* SnRhZnS4 (Imma): r²SCAN field gradient Vzz (Sn) -6.45 ×10²¹ V/m², field gradient's asymmetry (Sn) 0.01
* Rh2CoK3Se6 (C2/m): r²SCAN field gradient Vzz (Co) 0.59 ×10²¹ V/m², field gradient's asymmetry (Co) 0.14, quadrupole coupling size (Co) 6.01 MHz, highest NQR line (Co) 1.29 MHz, field gradient Vzz (Rh) 1.76 ×10²¹ V/m², field gradient's asymmetry (Rh) 0.03
* GaV2C MAX phase: r²SCAN field gradient Vzz (V) 1.21 ×10²¹ V/m², field gradient's asymmetry (V) 0.00, quadrupole coupling size (V) 1.52 MHz, highest NQR line (V) 0.325 MHz, field gradient Vzz (Ga) -12.8 ×10²¹ V/m², field gradient's asymmetry (Ga) 0.00
* Al16Pd7Zr6 (Fm-3m): r²SCAN field gradient Vzz (Zr) 4.06 ×10²¹ V/m², field gradient's asymmetry (Zr) 0.00, quadrupole coupling size (Zr) 17.3 MHz, highest NQR line (Zr) 5.19 MHz
* AgK2GeBr5 (Cmc21): r2SCAN+rVV10 field gradient Vzz (Ag) 12.2 ×10²¹ V/m², field gradient's asymmetry (Ag) 0.37, field gradient Vzz (Ge) -4.75 ×10²¹ V/m², field gradient's asymmetry (Ge) 0.25, quadrupole coupling size (Ge) 22.5 MHz, highest NQR line (Ge) 3.73 MHz
* η-carbide-type Fe3W3N: r²SCAN field gradient Vzz (W) -11.3 ×10²¹ V/m², field gradient's asymmetry (W) 0.86, field gradient Vzz (N) -0.33 ×10²¹ V/m², field gradient's asymmetry (N) 0.00, quadrupole coupling size (N) 0.161 MHz, highest NQR line (N) 0.121 MHz
* Ni12La (I4/mmm): r²SCAN field gradient Vzz (La) 1.17 ×10²¹ V/m², field gradient's asymmetry (La) 0.00, quadrupole coupling size (La) 5.84 MHz, highest NQR line (La) 1.25 MHz
* GaRh2CaP (I4mm): r²SCAN field gradient Vzz (Ga) 1.72 ×10²¹ V/m², field gradient's asymmetry (Ga) 0.00, quadrupole coupling size (Ga) 7.11 MHz, highest NQR line (Ga) 3.56 MHz, field gradient Vzz (P) 1.68 ×10²¹ V/m², field gradient's asymmetry (P) 0.00